Simulation summary

## MnTi(PO4)2 (space group P21/m)
r²SCAN+U results
E_above_hull: 29 meV/atom
density ρ: 3.33 g cm⁻³

## rhombohedral Ni4Sc3Y (space group R-3m)
G₀W₀@r²SCAN results
excited-electron lifetime at 2 eV from one-shot GW: 6.5 fs
hot-electron inelastic mean free path at 2 eV calculated with G0W0: 1.3 nm
hot-electron inelastic mean free path at 5 eV calculated with G0W0: 0.36 nm
inelastic lifetime τ of 2 eV holes in the G0W0 approximation: 5.7 fs
inelastic mean free path (IMFP) of 2 eV holes from G₀W₀: 0.5 nm

## triclinic iron pyroborate (space group P-1)
r²SCANh results
atomic volume: 10.0 Å³/atom

## tetragonal MoRuW (space group P4/nmm)
SevenNet-l3i5 (machine-learned potential) results
isotropic shear modulus μ (Hill approximation): 72.37 GPa
E_VRH: 199.3 GPa
c11: 318.6 GPa
c12: 259.7 GPa
c13: 239.2 GPa
c33: 314.9 GPa

## PbTaF7 (space group P21/m)
r2SCAN results
stiffness coefficient c44: 23.7 GPa
stiffness coefficient c55: 40.0 GPa
stiffness coefficient c66: 21.3 GPa
stiffness coefficient c15: -7.1 GPa
stiffness coefficient c25: -0.5 GPa
stiffness coefficient c35: 12.8 GPa

## orthorhombic BaMgSi (space group Pnma)
r²SCAN with spin–orbit coupling results
remark: The undoped crystal's own electrons and holes change the coefficient by 10 μV/K or more up to 10¹⁸ per cm³ at 300 K, up to 10¹⁹ at 600 K and up to 10²⁰ at 900 K, and the second set's often at heavier doping and lower temperature too. Those values hang on the gap, and on giving electrons and holes the same relaxation time. r2SCAN usually makes a gap too narrow. HSE06 gives these bands a gap of 0.37 eV
intrinsic thermopower at 300 K with a scattering rate proportional to the density of states: -170 uV/K
intrinsic thermopower at 600 K with a scattering rate proportional to the density of states: -124 uV/K
intrinsic thermopower at 900 K with a scattering rate proportional to the density of states: -74 uV/K

## hexagonal lanthanum phosphate, (21-30) surface, terminated by O (out of LaPO6) over O, LaP (out of La2P2O2), O, 3 O (out of LaPO6), O, O, La2P2O (out of La2P2O2) and O, from the bulk band edges
HSE06 results
surface ionization potential: 8.39 eV

## hexagonal MnSc6Sn2 (space group P-62m)
r2SCAN results
ρλ along the worst axis: 64.6 ×10⁻¹⁶ Ω m²
transport spin polarisation: -15 %

## triclinic AuI7Pb2 (space group P-1), p-type transport
r²SCAN with spin–orbit coupling results
remark: The undoped crystal's own electrons and holes change the coefficient by 10 μV/K or more up to 10¹⁸ per cm³ at 600 K and up to 10¹⁹ at 900 K, and the second set's often at heavier doping and lower temperature too. Those values, of which some even have their sign reversed, hang on the gap, and on giving electrons and holes the same relaxation time. r2SCAN usually makes a gap too narrow. HSE06 gives these bands a gap of 1.29 eV
peak thermoelectric power factor per relaxation time at 300 K: 9.8 ×10¹⁰ W/(m K² s)
peak thermoelectric power factor per relaxation time at 600 K: 20 ×10¹⁰ W/(m K² s)
peak thermoelectric power factor per relaxation time at 900 K: 24 ×10¹⁰ W/(m K² s)

## LaNbO4 (space group Cmc21)
r2SCAN results
hole eff. mass (a direction): 1.4 m_e
effective mass of holes in the c direction: 9.4 m_e
hole effective mass along the b axis: 21 m_e

## Lu6ZnAl5 (space group Cmmm)
r2SCAN results
average DOS within approximately ±0.4 eV of the Fermi level: 0.417 states/eV per atom

## CaCo2B2 (space group Fddd)
r2SCAN results
Co quadrupolar coupling magnitude: 23.2 MHz
frequency of the uppermost Co NQR line: 4.78 MHz
EFG Vzz (B): 1.07 ×10²¹ V/m²
η of the EFG at B: 0.76
B quadrupolar coupling magnitude: 1.05 MHz
frequency of the uppermost B NQR line: 0.574 MHz

## ScGaN2 (space group Pmc21)
PBEsol results
min. optical phonon freq. at Γ (imag. as negative): 109.9 cm^-1
average κL at 300 K: 38.60 W m⁻¹ K⁻¹
directionally averaged lattice thermal conductivity at 300 K without isotope scattering: 39.45 W m⁻¹ K⁻¹

## orthorhombic copper disulfide (space group Pnnm), (100) surface, terminated by S over Cu
r2SCAN results
workfunction: 5.32 eV

## CdGaPS (space group R3m), S vacancy
r²SCAN with HSE06 band edges results
300 K emission peak width (FWHM) for capture of a CBM electron by the +2 charge state: 0.50 eV

## monoclinic Cr2GaO8Rb (space group C2/m)
r2SCAN results
phonon free energy Fph(50 K): 74 meV/atom
phonon free energy Fph(100 K): 71 meV/atom
phonon free energy Fph(200 K): 60 meV/atom
phonon free energy Fph(298 K): 41 meV/atom
phonon free energy Fph(600 K): -52 meV/atom
phonon free energy Fph(1000 K): -229 meV/atom

## triclinic Mo3Se6TaTe2 (space group P1), V(Mo) (q = 0) center (site 3 of 3), supercell size: 24 atoms, reference: pure elements
LDA results
remark: doubtful: it includes the strain energy of another functional's geometry
defect formation enthalpy ΔHf: 4.17 eV

## monoclinic La3Rh4Sn2 (space group C2/m)
r2SCAN results
ρλ along the worst axis: 44.6 ×10⁻¹⁶ Ω m²

## hexagonal rubidium disulfide (space group P-62m)
r²SCAN+rVV10 shifted to the HSE06 gap results
n(0): 1.78
optical dielectric constant: 3.18
refractive index at 589 nm: 1.83
long-wavelength birefringence: 0.213
optical birefringence at 589 nm: 0.239
Abbe number (νd): 21

## a-Ga12S35Se53
r²SCAN+rVV10 results
remark: a learned potential made the glass; this method failed its lab check; its conductivities tend to be low
κAF at 100 K: 0.135 W m⁻¹ K⁻¹
κAF at 150 K: 0.142 W m⁻¹ K⁻¹
κAF at 200 K: 0.145 W m⁻¹ K⁻¹
κAF at 250 K: 0.147 W m⁻¹ K⁻¹
κAF at 400 K: 0.149 W m⁻¹ K⁻¹
κAF at 500 K: 0.149 W m⁻¹ K⁻¹

## orthorhombic Au2MgSr2Zn (space group Ibam)
r2SCAN results
N(EF): 0.61 per eV per atom

## a-O0.5714Zn0.2857Sn0.1429
r²SCAN+rVV10 results
remark: a learned potential made the glass
density ρ: 6.05 g cm⁻³

## a-Si0.87Y0.08B0.05O1.935
r²SCAN+rVV10 results
remark: a learned potential made the glass
density ρ: 2.464 g cm⁻³
Young's modulus (Y): 63.634 GPa
average number of nearest neighbors per cation: 4.044
avg. bond length: 1.675 Å
formation energy: -2.993 eV per atom

## monoclinic BiSc4Se2Te (space group P2/m)
r2SCAN results
ε″ (interband, 0.5 eV): 38
ε″ (interband, 0.75 eV): 11
ε″ (interband, 1 eV): 10
ε″ (interband, 1.25 eV): 21
ε″ (interband, 1.5 eV): 14
ε″ (interband, 2 eV): 8.4